Computed values

crystal  space group  case  method  remark  result  expt.
Si_Ge substitutional defect at the interface between Al(001) and Ge(001)  -  at a coverage of 1.55 × 10¹⁴ atoms cm⁻²  r2SCAN  an idealized interface; this method failed its lab check  energy relative to the main interface site (in place of Ge, in the interior of Ge) -0.02 eV; energy relative to the main interface site (in place of Ge, in the sixth atomic layer of Ge) -0.02 eV; energy relative to the main interface site (in place of Ge, in the third atomic layer of Ge) 0.00 eV; energy relative to the main interface site (in place of Ge, in the second atomic layer of Ge) 0.06 eV; energy relative to the main interface site (in place of Ge, in the first atomic layer of Ge) 0.02 eV; energy relative to the main interface site (in place of Al, in the interior of Al) 0.53 eV  -
Fe4Pt3Ni5  Amm2, #38  neutral antisite Fe on the Pt sublattice (next to 6 Fe and 6 Ni), supercell size: 24 atoms, reference: pure elements  HSE06  doubtful: it includes the strain energy of another functional's geometry  formation energy 1.03 eV  -
amorphous HfO2 with a BeNi metal gate  -  -  r2SCAN  a learned potential made the glass  work function of the parted electrode 4.24 eV; unrelaxed work of separation 2.75 J/m²  -
Sr2Zn2As3  C2/m, #12  -  HSE06 + spin-orbit coupling  -  undoped conductivity over relaxation time (best conducting, 600 K) 0.024 ×10¹⁸ per Ω m s; undoped conductivity over relaxation time (best conducting, 900 K) 0.34 ×10¹⁸ per Ω m s; undoped conductivity over relaxation time (second, 600 K) 0.013 ×10¹⁸ per Ω m s; undoped conductivity over relaxation time (second, 900 K) 0.16 ×10¹⁸ per Ω m s; undoped conductivity over relaxation time (third, 600 K) 0.0026 ×10¹⁸ per Ω m s; undoped conductivity over relaxation time (third, 900 K) 0.030 ×10¹⁸ per Ω m s  -
SiSe2  Ibam, #72  ε_[100] = -0.75%, uniaxial  rev-vdW-DF2  doubtful: it relaxed to a cell whose proportions differ from the given one's by over 8%  mean electron effective mass 0.58 m_e  -
vacancy-ordered double perovskite Cs2SnBr6  -  -  B3LYP  -  formation energy -1.36 eV/atom  -
BaAg2GeSe4  I222, #23  K-on-Ba substitution, at the defect's most favorable μ limit  r2SCAN+rVV10 with HSE06 band edges  Its formation energy is below zero at every Fermi level, so either the crystal takes up this defect in bulk, or a competing phase that would limit it isn't listed  formation energy with Fermi level at valence band top (charge 0) -0.44 eV; formation energy with Fermi level at valence band top (charge -1) -0.40 eV  -
MnSn4Te5  I4, #79  -  HSE06  -  computed band gap 0.41 eV  -
Sc4Co2Sn5  P2/m, #10  -  r2SCAN  -  bulk modulus 78 GPa  -
lüneburgite (Mg3[BPO4(OH)3]2·6H2O)  -  -  r2SCAN+rVV10  -  elastic constant (C45) 4.6 GPa; elastic constant (C46) 4.4 GPa; elastic constant (C56) -1.7 GPa  -
Rb3MgBr5  I4/mcm  -  r2SCAN+rVV10  -  electron density of states mass 0.35 m_e; effective density of conduction states at 300 K 5.2e+18 per cm³; distance to the next conduction band 1.73 eV; hole mass 3.4 m_e; hole density of states mass 2.9 m_e; effective density of valence states at 300 K 1.2e+20 per cm³  -
Al8SbAs7  F-43m, #216  Sb vacancy, at the defect's most favorable μ limit  r2SCAN with HSE06 band edges  further charges may be stable  formation energy with Fermi level at valence band top (charge +3) 1.64 eV; formation energy with Fermi level at valence band top (charge +2) 1.69 eV; formation energy with Fermi level at valence band top (charge +1) 1.65 eV; formation energy with Fermi level at valence band top (charge 0) 2.78 eV; formation energy with Fermi level at valence band top (charge -1) 3.94 eV; formation energy with Fermi level at valence band top (charge -2) 6.09 eV  -
CaGaN  P4/nmm, #129  -  r2SCAN  -  width of hyperbolic range 0.70 eV; mean interband ε2 from 800 to 2500 nm 8.8  -
27R-SiC  -  -  r2SCAN  -  strongest infrared line 800 cm-1; strongest infrared line's intensity 1677 km/mol; total infrared intensity 2591 km/mol; highest polar longitudinal frequency 978 cm-1  SiC (3C (zincblende), F-43m): zone-centre LO phonon = 974 cm⁻¹ (inelastic X-ray scattering)
Ga2AlAsSb2  C222  -  r2SCAN  -  formation energy -0.31 eV/atom  -
Pr2Ta2O7Cl2  C2/m, #12  at 300 kelvin  r2SCAN  -  lattice thermal conductivity 6.5 W/(m K); isotopically pure lattice thermal conductivity 6.5 W/(m K); lattice thermal conductivity in 100 nm grains 4.6 W/(m K); lattice thermal diffusivity 2.9 mm²/s; isochoric heat capacity 2.25 MJ/(m³ K); heat capacity weighted anharmonic linewidth percent of frequency 1.7  -